Simulation summary

NiGe(101) [Pnma]/CdCl$_{2}$(0001) [R$\bar{3}$m] Schottky contact by r²SCAN+rVV10 with HSE06 band edges (remark: this method failed a lab check: a barrier's change between two metals on one substrate) => electron injection barrier 0.860 eV, hole injection barrier 4.00 eV
Os(0001)/Sn-terminated SrSnO$_{3}$(010) by r²SCAN+rVV10 with HSE06 band edges => electron injection barrier 1.05 eV
Cu(111) on NaF(001) (rock salt structure) by r²SCAN+rVV10 with HSE06 band edges => electron injection barrier 4.14 eV
Ni$_{2}$Si–Si(110) interface, with P segregation by r²SCAN with HSE06 band edges (remark: this method failed its lab check) => electron injection barrier 0.35 eV, hole injection barrier 0.77 eV
I4/mmm Pt2Si(101) on C2/c Y2SiO5(10-1) by r²SCAN+rVV10 with HSE06 band edges (remark: this method failed a lab check: a barrier's change between two metals on one substrate) => electron injection barrier 2.75 eV, hole injection barrier 3.81 eV
ZrB$_{2}$–ZnTe(110) interface by r²SCAN with HSE06 band edges (remark: this method failed a lab check: a barrier's change between two contacts on one III–V crystal; this method failed a lab check: a barrier's change between two nitrides or other such compounds on Si or Ge) => electron injection barrier 1.21 eV, hole injection barrier 0.752 eV
Nb$_{5}$Te$_{4}$(110) [I4/m]/AgGaTe$_{2}$(110) [I$\bar{4}$2d] Schottky contact by r²SCAN+rVV10 with HSE06 band edges (remark: this method failed a lab check: a barrier's change between two metals on one substrate) => electron injection barrier 1.00 eV, hole injection barrier 0.06 eV
Hf$_{2}$Ga–AlN(10$\bar{1}$0) interface by r²SCAN with HSE06 band edges (remark: this method failed its lab check) => electron injection barrier 2.54 eV, hole injection barrier 3.07 eV
monolayer SnS2 on Al(111) by r²SCAN+rVV10 with HSE06 band edges (remark: the sheet didn't stay whole; this method failed a lab check: a barrier's change between two contacts, against spectra) => electron injection barrier 0.962 eV, hole injection barrier 1.50 eV
Ta(110) [Im$\bar{3}$m]/SrHfO$_{3}$(010) [Pnma] Schottky contact, lattice match 3 by r²SCAN+rVV10 with HSE06 band edges (remark: this method failed a lab check: a barrier's change between two metals on one substrate) => electron injection barrier 1.70 eV, hole injection barrier 4.04 eV
TmIn$_{3}$(110) [Pm$\bar{3}$m]/GaAs(110) [F$\bar{4}$3m] Schottky contact by r²SCAN+rVV10 with HSE06 band edges (remark: this method failed a lab check: a barrier's change between two metals on one substrate; 4f levels left out) => electron injection barrier 0.767 eV, hole injection barrier 0.539 eV
WSi$_{2}$–Si(111) interface, with Ir segregation by r²SCAN with HSE06 band edges (remark: this method failed its lab check) => electron injection barrier 0.77 eV, hole injection barrier 0.35 eV
YbIn(100) [Pm$\bar{3}$m]/GeAsSe(001) [Pnna] Schottky contact by r²SCAN+rVV10 with HSE06 band edges (remark: this method failed a lab check: a barrier's change between two metals on one substrate) => electron injection barrier 1.43 eV, hole injection barrier 0.85 eV
interface between a-Nb$_{0.6}$P$_{0.4}$O$_{2.5}$ and 4H-SiC by r²SCAN with hybrid band edges (remark: a learned potential made the glass; this method failed a lab check: barrier for electrons) => electron tunneling barrier 0.625 eV
1L Sb$_{2}$Te$_{3}$/In(001) by r²SCAN+rVV10 with HSE06 band edges (remark: this method failed a lab check: a barrier's change between two contacts, against spectra) => electron injection barrier -0.228 eV, hole injection barrier 0.962 eV
Fe(111) [Im$\bar{3}$m]/MoTe$_{2}$(0001) [P6$_{3}$/mmc] Schottky contact by r²SCAN+rVV10 with HSE06 band edges (remark: this method failed a lab check: a barrier's change between two metals on one substrate) => electron injection barrier 0.35 eV, hole injection barrier 0.86 eV